Calculated properties

When Fe₅Co₂ (space group R3̄m) is calculated with r²SCAN + SOC, the orbital magnetic moment of cobalt with spins along c is 0.062 μB and the local orbital moment on Co for spin quantisation along the a axis is 0.062 μB.
We ran r²SCAN + SOC on VFeCo (space group I4mm) and found that its orbital magnetic moment of vanadium with spins along c is -0.017 μB, its orbital magnetic moment of cobalt with spins along c is 0.058 μB, its local orbital moment on V for spin quantisation along the a axis is -0.023 μB and its local orbital moment on Co for spin quantisation along the a axis is 0.059 μB.